Simulation summary

Compound, Symmetry, Functional, Remark, Result
MnF, Pnma, PBE, -, conventional cell volume (Z = 8) 253.0 Å³; volume per atom 15.81 Å³
NaTaO3, R3c, r2SCAN, -, "cell volume V (hexagonal axes, 30 atoms) 355.2 Å³"
SnTi3S8, R-3m, GFN1-xTB (tight binding), doubtful: it relaxed to a cell whose proportions differ from the given one's by over 8%, "unit cell volume (hexagonal axes, 36 atoms) 626.2 Å³"
TlMnMoF6, P-31c, r²SCAN+U, -, unit cell volume (Z = 2) 326.0 Å³
HgBeP, P63/mmc, LDA, -, cell volume V (6 atoms) 98.90 Å³
CsCl-type LuPd, -, r2SCAN, -, unit cell volume 39.86 Å³; number of formula units Z 1
MgAs2Br2, R-3m, HSE06+D3, -, unit cell volume (hexagonal axes) 371.7 Å³; number of atoms in the cell 15
NbV3Ni8, Immm, PBEsol, doubtful: it relaxed to a cell whose proportions differ from the given one's by over 8%, volume of the conventional unit cell (Z = 2) 278.4 Å³
Ta2V2W3, R-3m, PBEsol, -, unit cell volume (hexagonal axes) 323.0 Å³; number of atoms in the cell 21
TiWN, I4_1md, r2SCAN, -, cell volume V (12 atoms) 142.7 Å³; volume per atom 11.89 Å³
Ga6N5P, P3m1, PBEsol, -, cell volume (Z = 1) 151.3 Å³
Cs6Pd2Pt, P-6, PBE, -, unit-cell volume (9 atoms) 401.0 Å³
KNa4LiSb2, R-3m, SevenNet-0+D3(BJ) (machine-learned potential), -, "conventional cell volume (hexagonal axes, 24 atoms) 685.9 Å³"
PdPtSi2, P21/m, r2SCAN, -, cell volume V (8 atoms) 119.5 Å³
C16H11IO, P1, rVV10, -, unit cell volume (29 atoms) 313.0 Å³; volume per atom 10.79 Å³
MoCrTe6, Fm-3m, PBE, -, cell volume 1195 Å³; number of formula units Z 4